{"compound": "Ba2Ag5BiSe6", "space_group": "C2/m", "method": "PET-MAD-S 1.6+D3(BJ) (machine-learned potential)", "unit cell volume (Z = 2) [Å³]": 717.1}